| Crystal | Space group | Theory | Mass density [g/cm3] | Energy above the lowest-energy combination of other phases [meV atom⁻¹] | N(EF) [per eV per atom] |
|---|---|---|---|---|---|
| orthorhombic YGe₃ | Cmcm | r²SCAN | 6.15 | 41 | 0.30 |